DFT results

MgCuRb2F6 (Pmmm) was studied in r²SCAN, where its total spin moment per formula unit equals 1.0 μB. Within r²SCAN, In2SrAs2 (P6_3/mmc) is found to have a total spin moment per formula unit of 0.00 μB. Within r²SCAN, Ni3Fe2Mn2 (Imm2) (remark: another spin order may be lower) is found to have a total spin moment per formula unit of 14.95 μB. Within r²SCAN, GaCoMn (Pnma) is found to have a total spin moment per formula unit of 0.00 μB.